DFT results

* monoclinic Ba2GeP2 (P21/c), Si_P, Wyck. 4e, frac. coords [0.24, 0.1, 0.67]: r2SCAN+rVV10 with HSE06 band edges zero-phonon transition energy for hole capture by the q = -1 defect 0.49 eV, lattice relaxation energy for hole capture by the -1 charge state 0.15 eV, average vibrational quantum for hole capture by a center of charge -1 26 meV, lower-bound estimate of the Huang–Rhys parameter S for hole trapping in charge state -1 5.8, classical barrier ΔEb for non-radiative hole capture in the -1 charge state 0.20 eV, emission peak energy for radiative hole capture in charge state -1 0.34 eV
* triclinic Sr11LaFe6Mo6O36 (P1): r2SCAN+U shifted to the HSE06 gap computed absorption threshold measured from the band-gap energy 0.61 eV, E_onset (direct absorption, α = 10/μm) 1.56 eV, direct optical absorption coefficient α at λ = 589 nm 13 per μm, maximum theoretical PV efficiency for a 0.5-micrometer-thick absorber (direct absorption only) 15.0 %
* yttrium tantalate (−111) (M′-fergusonite structure)/platinum(111) interface: r2SCAN+rVV10 with HSE06 band edges n-type Schottky barrier 2.62 eV
* hexagonal CaRh2Zn3 (P6/mmm): DFT-r2SCAN K0 110 GPa
* tetragonal YPd8Ga4 (I4/mmm): DFT-r2SCAN CIE L* 79, CIE 1976 a* coordinate 2, yellowness (b*) 1, C* value in CIELAB color space 2
* cubic RhGaSb (F-43m): DFT-r2SCAN reflectivity at 450 nm 53 %, reflectivity at 550 nm 50 %, reflectivity at 633 nm 48 %, reflectivity at 650 nm 49 %
* (001)-oriented monoclinic RbAuSeS2 surface (C2/c), thickness t = 13.7 Å: MS0 computed energy band gap 2.19 eV
* TiGeTe6 (C2/m): GW (G0W0@r2SCAN) computed energy band gap 0.65 eV
* YPd7Bi2 (I4/mmm): DFT-r2SCAN atomic volume 19.4 A^3/atom
* Bi4In2S9 (P-3c1): r2SCAN+rVV10 shear modulus 20.9 GPa, Young's modulus of elasticity 57.2 GPa, transverse contraction ratio 0.37, density 5.88 g/cm3, modulus of hydrostatic compression 72.8 GPa, Ranganathan–Ostoja-Starzewski anisotropy index 0.17
* β-Gd2B4O9: r2SCAN shifted to the HSE06 gap zero-frequency electronic refractive index 1.77, optical dielectric constant 3.13, real part of the complex refractive index at 589 nm 1.78, birefringence in the long-wavelength limit 0.030, refractive-index anisotropy at 589 nm 0.030, Abbe number Vd 89
* orthorhombic SiSeS (Cmmm), 600 K: r2SCAN+rVV10 frequency at which the normalised accumulated lattice thermal conductivity for 100 nm crystallites reaches 50% 92 1/cm, frequency at which the normalised accumulated lattice thermal conductivity for 100 nm crystallites reaches 90% 379 1/cm